DFT results

We ran r2SCAN on La2CuScS5 (Pnma) and found that its hole mass (along b) is 1.1 m_e, its hole mass (along c) is 2.6 m_e and its hole mass (along a) is 4.9 m_e. When Ga₂SrBa₈ (C2/m) is calculated with r2SCAN, the electrons per atom (filled shells, Ba 5p) is 6.0, the band centre from the Fermi level (filled shells, Ba 5p) is -14.49 eV, the electrons per atom (filled shells, Ga 4s) is 1.7, the band centre from the Fermi level (filled shells, Ga 4s) is -5.34 eV, the electrons per atom (filled shells, Ga 4p) is 3.5 and the band centre from the Fermi level (filled shells, Ga 4p) is -0.72 eV. When the (001) face of V₂CuAg₂BaO₈ (P1̄) (terminated by half a layer of Cu over O, O, Ag, O, V, O and Ba) is calculated with r2SCAN, the moment within spheres of topmost atoms (Cu) is 0.51 μB. We ran r²SCAN+U shifted to the HSE06 gap on CrSn₂V₃P₆O₂₄ (P1) and found that its calculated onset above band gap is 0.00 eV, its onset of direct absorption at 10 per μm is 1.51 eV, its direct absorption at 589 nm is 0.81 per μm and its efficiency of an ideal solar cell 0.5 μm thick by direct absorption is 21.4 %. We ran r2SCAN on the (101̄0) face of Zr₃₀In₄BCBi₁₈ (P31m) and found that its work function is 4.0 eV. When the Fm3̄m ThO₂(111)/R3̄c Al₂O₃(0001) interface is calculated with r²SCAN+rVV10 with HSE06 band edges, the valence offset (film less substrate) is 0.296 eV and the conduction offset (film less substrate) is -1.87 eV. We ran r2SCAN on RhFe₃Zr₄ (Pmmm) and found that its site moments (Rh) is 0.18 μB. We ran r2SCAN on Zn₁₂Au₆Rh (R3̄m) and found that its interband ε2 (0.5 eV) is 67, its interband ε2 (0.75 eV) is 73, its interband ε2 (1 eV) is 47, its interband ε2 (1.25 eV) is 40, its interband ε2 (1.5 eV) is 35 and its interband ε2 (2 eV) is 29. When In₃Au₂CuLa₃ (P6̄2m) is calculated with r2SCAN, the states at the Fermi level is 0.48 per eV per atom. When Sc20O19 (I4/m) is calculated with r2SCAN, the resistivity times mean free path along worst axis is 18.7 ×10⁻¹⁶ Ω m². We ran r2SCAN on BiGa₂As (I4̄2d) and found that its magnetic moment is 0.0 μB/atom. We ran r2SCAN on KCr3Te3 (P63/m) and found that its calculated band gap is 0.7 eV.